DFT results

Formula & Space group & Functional & Remark & Result \\
\hline
trigonal MgCdSe₂ & P3m1 & MACE-MPA-0+D3(BJ) (machine-learned potential) & - & unit-cell volume 110.2 Å³; number of formula units Z 1; volume per atom 27.55 Å³ \\
trigonal PbMg₁₁Te₁₂ & P3m1 & r2SCAN meta-GGA & - & unit-cell volume (24 atoms) 835.0 Å³ \\
L12 Cu3Ag & Pm-3m & MS2 & - & unit-cell volume (4 atoms) 50.95 Å³; volume per atom 12.74 Å³ \\
tetragonal Li₂NiH₄ & I4/mmm & DFT-LDA & - & unit-cell volume 107.8 Å³; number of atoms in the cell 14 \\
tetragonal LaPd₂AsP & I4mm & vdW-DF-cx & - & unit-cell volume 182.6 Å³; number of atoms in the cell 10; volume per atom 18.26 Å³ \\
tetragonal W₂SnP & P4mm & DFT-LDA & - & unit-cell volume 64.23 Å³; number of formula units Z 1 \\
CaSn2Bi2 & R-3m & PET-OMat-S (machine-learned potential) & - & unit-cell volume (hexagonal axes, 15 atoms) 500.8 Å³; volume per atom 33.39 Å³ \\
rhombohedral ordered GaTe₀.₅Se₀.₅ & R3m & PET-MAD-S 1.6+D3(BJ) (machine-learned potential) & - & unit-cell volume (hexagonal axes, 12 atoms) 326.8 Å³; volume per atom 27.23 Å³ \\
tetragonal Co₄Zn & I4/m & MACE-MPA-0 (machine-learned potential) & - & unit-cell volume (Z = 2) 115.1 Å³; volume per atom 11.51 Å³ \\
LiZnFeF6 & P-421m & r2SCAN+U & - & unit-cell volume 199.3 Å³; number of atoms in the cell 18 \\
cubic Pu₂Zr₂O₇ & Fd3̄m & r2SCAN meta-GGA & - & unit-cell volume 1214 Å³; number of formula units Z 8; volume per atom 13.80 Å³ \\
orthorhombic Rb₃Ti₃O(PO₄)₃(P₂O₇) & Pca2₁ & PBE+D3 & - & unit-cell volume (Z = 4) 1737 Å³ \\
AgTeI3 & P1 & r2SCAN+rVV10 & - & unit-cell volume 384.5 Å³; number of formula units Z 2; volume per atom 38.45 Å³ \\
tetragonal NbPO₅ & P4/nmm & r2SCAN+rVV10 & - & unit-cell volume 167.7 Å³; number of formula units Z 2 \\
rhombohedral AsGaSe₂Te & R3m & r2SCAN+D3(BJ) & - & unit-cell volume (hexagonal axes, 15 atoms) 363.7 Å³; volume per atom 24.24 Å³ \\
monoclinic Cs₂Cr₃Hf₄Si₃O₂₄ & C2 & r2SCAN meta-GGA & - & unit-cell volume 1161 Å³; number of formula units Z 2 \\
ScAuGa & C2/m & PET-OMAD-S (machine-learned potential) & - & unit-cell volume (Z = 4) 214.7 Å³; volume per atom 17.89 Å³ \\
monoclinic Mg₃ZnMo₄O₁₆ & C2 & DFT (PBEsol) & - & unit-cell volume 520.7 Å³; number of formula units Z 2; volume per atom 10.85 Å³ \\
β-Ba₂TiO₄ & - & PBE0 & - & unit-cell volume 497.8 Å³; number of formula units Z 4; volume per atom 17.78 Å³ \\
NaKSe & R-3m & r2SCAN meta-GGA & - & unit-cell volume (hexagonal axes, Z = 6) 620.4 Å³ \\
Pt6GeSi2 & Cmmm & PET-OMAD-S (machine-learned potential) & - & unit-cell volume 563.4 Å³; number of formula units Z 4 \\
CsTlHfF6 & P312 & DFT-LDA & - & unit-cell volume (Z = 1) 189.1 Å³ \\
TiMoSe2S2 & P-6m2 & GFN1-xTB (tight binding) & doubtful: it relaxed to a cell whose proportions differ from the given one's by over 8% & unit-cell volume (6 atoms) 111.5 Å³ \\
wurtz-kesterite Li₂CoSnS₄ & - & DFT (PBE) & - & unit-cell volume 344.2 Å³; number of formula units Z 2 \\